We ran r²SCAN+rVV10 on C6H4S4 (space group P21/c) and found that its energy above hull is 290 meV/atom, its cohesive energy is 4.65 eV/atom and its density is 1.80 g/cm³.
We ran r²SCAN+rVV10 on amorphous Al<sub>0.54</sub>Mg<sub>0.37</sub>Si<sub>0.09</sub>O<sub>1.36</sub> (remark: a learned potential made the glass) and found that its density is 2.978 g/cm³, its Young's modulus is 127.522 GPa, its mean coordination of the cations is 4.492, its mean bond length is 1.875 Å and its formation energy is -3.113 eV/atom.
When n-type carriers in Ba1 Bi4 Br2 O6 (space group I4/mmm, no. 139) is calculated with r²SCAN with spin–orbit coupling (remark: The undoped crystal's own electrons and holes change the coefficient by 10 μV/K or more up to 10²⁰ per cm³ at 300 K, up to 10²⁰ at 600 K and up to 10²⁰ at 900 K, and the second set's often at heavier doping and lower temperature too. Those values hang on the overlap, and on giving electrons and holes the same relaxation time. r2SCAN can close a real gap), the Seebeck coefficient at 900 K (doping 1e+18 per cm³) is -16 μV/K, the Seebeck coefficient at 900 K (doping 1e+19 per cm³) is -16 μV/K, the Seebeck coefficient at 900 K (doping 1e+20 per cm³) is -19 μV/K and the Seebeck coefficient at 900 K (doping 1e+21 per cm³) is -36 μV/K.
When beryllium telluride (space group R-3m, no. 166) is calculated with r²SCAN+rVV10, the volume is 25.5 Å³/atom.
When the Te(10-10)/NaTmS<sub>2</sub>(10-14) interface is calculated with r²SCAN+rVV10 with HSE06 band edges (remark: 4f levels left out), the valence offset (film less substrate) is 1.17 eV and the conduction offset (film less substrate) is -1.59 eV.
When Ge1 Mg1 Na2 O4 (space group Pc, no. 7) is calculated with GW (G0W0@r²SCAN), the theoretical band gap is 6.61 eV.
We ran r²SCAN on α-gallium oxyhydroxide (space group Pnma, no. 62) and found that its static dielectric constant is 10.0.
We ran r²SCAN on Mo1 Ta6 (space group C2/m, no. 12) and found that its permittivity at 633 nm (ε1) is -1.2 and its permittivity at 633 nm (ε2) is 14.
When tetragonal CsAuBr3 perovskite is calculated with HSE06, the formation energy is -0.98 eV/atom.
When C<sub>7</sub>H<sub>5</sub>F<sub>2</sub>NO (space group P2<sub>1</sub>, no. 4) is calculated with HSE06, the theoretical least direct gap is 5.00 eV and the theoretical band gap with spin-orbit coupling is 4.80 eV.
We ran r²SCAN on Hf1 Pt6 Zn1 (space group P4/mmm, no. 123) and found that its shear modulus is 91.9 GPa, its Young's modulus is 245 GPa, its Poisson ratio is 0.33, its density is 19 g/cm³, its hydrostatic bulk modulus is 241 GPa and its universal anisotropy index is 0.30.
We ran RPBE on the In1 Ni1 Pr1(11-21) surface (space group P-62m, no. 189) and found that its adsorption energy of H by RPBE is -0.57 eV.
When Be2 P1 Sb3 Si2 (space group C2, no. 5) is calculated with PBEsol, the lowest optical phonon at the zone centre (negative if imaginary) is 86.05 cm⁻¹.
When Hf3 Ti2 Zn1 (space group Cmmm, no. 65) is calculated with r²SCAN, the states at the Fermi level per eV per atom of its element (Hf 5d) is 0.94, the states at the Fermi level per eV per atom of its element (Ti 3d) is 0.99 and the states at the Fermi level per eV per atom of its element (Zn 3d) is 0.017.
We ran r²SCAN on Li1 O4 Si1 Y1 (space group P2<sub>1</sub>/c, no. 14) (at 600 K) and found that its cubic forces at classical thermal displacements percent of harmonic is 20, its four phonon percent of heat carrying phonons scattering is 9 and its tunnelling percent of conductivity is 19.
When Cu2 S3 Ti1 (space group Cmc2<sub>1</sub>, no. 36) is calculated with r²SCAN shifted to the HSE06 gap, the refractive index at long wavelengths is 3.35, the electronic permittivity is 11.2, the refractive index at 589 nm is 5.08, the birefringence at long wavelengths is 0.351, the birefringence at 589 nm is 0.692 and the onset of direct absorption at 1 per μm is 1.11 eV.
When SrMg(110) deposited on tetragonal PbTiO<sub>3</sub>(100) is calculated with r²SCAN+rVV10 (remark: this method failed a lab check: work of separation), the work of separation is 1.92 J/m².
We ran r²SCAN on Ag1 Bi1 Cl2 S1 (space group Cmcm, no. 63) and found that its hole mass (along b) is 0.77 m_e, its hole mass (along c) is 0.94 m_e and its hole mass (along a) is 3.4 m_e.
When Co2 La2 Mg3 (space group C2/m, no. 12) is calculated with r²SCAN, the plasma frequency is 2.06 eV, the rms Fermi velocity is 2.70 ×10⁵ m/s, the resistivity times mean free path is 34.3 ×10⁻¹⁶ Ω m², the lowest plasma frequency is 1.82 eV, the highest plasma frequency is 2.18 eV and the resistivity times mean free path along best axis is 30.2 ×10⁻¹⁶ Ω m².
We ran r²SCAN on Ag2 H6 K1 Rb3 (space group P-3m1, no. 164) and found that its nearest neighbours (Ag–H) is 1.76 Å, its nearest neighbours (K–H) is 2.66 Å and its nearest neighbours (Rb–H) is 2.83 Å.
When the Al2 Au2 Sr1(1 1 4) surface (space group I4/mmm, no. 139) is calculated with r²SCAN, the surface energy is 1.01 J/m2.
When a random mixed crystal of Y<sub>5</sub>Ge<sub>1.5</sub>Si<sub>1.5</sub> (space group P6<sub>3</sub>/mcm, no. 193) is calculated with r²SCAN, the volume is 25.0 Å³/atom.
We ran r²SCAN on the (331) surface of cubic BaF2 (space group Fm-3m) (ending in F over Ba, from the bulk band edges) and found that its surface electron affinity is -0.05 eV.
We ran r²SCAN+rVV10 on Au3 Sb4 Sr2 Zn1 (space group P-4m2, no. 115) and found that its permittivity at 633 nm (ε1) is 7.6 and its permittivity at 633 nm (ε2) is 18.